First-principles data

1. K3AgHf3S8 (space group R-3m): r²SCAN minimum Hf–S interatomic distance 2.54 Å, minimum Ag–S interatomic distance 2.74 Å, minimum K–S interatomic distance 3.11 Å
2. C8H9CoNO6 (space group P-1): r2SCAN+rVV10 minimum H–O interatomic distance 0.97 Å, minimum N–H interatomic distance 1.02 Å, minimum H–C interatomic distance 1.08 Å, minimum C–O interatomic distance 1.26 Å, C–C nearest-neighbor distance 1.39 Å, minimum Co–O interatomic distance 2.04 Å
3. Ce2P3N7 (space group C2/c): r²SCAN minimum P–N interatomic distance 1.58 Å, minimum Ce–N interatomic distance 2.42 Å
4. NaSm2CuS4 (space group Cmcm): r²SCAN minimum Cu–S interatomic distance 2.33 Å, minimum Sm–S interatomic distance 2.75 Å, minimum Na–S interatomic distance 2.99 Å
5. Ti8IrAl2 (space group Immm): r²SCAN minimum Ti–Ir interatomic distance 2.48 Å, minimum Ti–Al interatomic distance 2.75 Å, Ti–Ti nearest-neighbor distance 2.84 Å
6. SrLaNi2As2 (space group P-3m1): r²SCAN minimum Ni–As interatomic distance 2.38 Å, minimum La–Ni interatomic distance 3.12 Å, minimum Sr–As interatomic distance 3.23 Å
7. LiCa2PuTe4 (space group P2/m): r2SCAN+rVV10 minimum Li–Te interatomic distance 3.06 Å, minimum Pu–Te interatomic distance 3.10 Å, minimum Ca–Te interatomic distance 3.13 Å
8. TiV4Mo (space group P21/m): r²SCAN minimum V–Mo interatomic distance 2.59 Å, V–V nearest-neighbor distance 2.63 Å, minimum Ti–V interatomic distance 2.66 Å
9. FrMn2F6 (space group Fd-3m): r2SCAN+U minimum Mn–F interatomic distance 2.00 Å, minimum Fr–F interatomic distance 3.29 Å
10. CsHS3 (space group P21): r2SCAN+rVV10 minimum H–S interatomic distance 1.40 Å, S–S nearest-neighbor distance 2.05 Å, minimum Cs–S interatomic distance 3.52 Å
11. LaIBrF (space group R3m): r2SCAN+rVV10 minimum La–F interatomic distance 2.45 Å, minimum Br–F interatomic distance 3.12 Å, minimum La–I interatomic distance 3.33 Å
12. Nb2VRu5B2 (space group P4/mbm): r²SCAN minimum Ru–B interatomic distance 2.17 Å, minimum V–Ru interatomic distance 2.55 Å, minimum Nb–B interatomic distance 2.63 Å